crystal  symmetry  method  powder SHG coefficient [pm/V]  maximum second-order NLO coefficient d for co-polarized fundamental and SH waves [pm/V]  Miller δ [pm/V]
orthorhombic AgBaP3O9  No. 19  r²SCAN  0.10  0.13  0.020
La4Bi2O9  P1  r²SCAN  4.74  8.65  0.163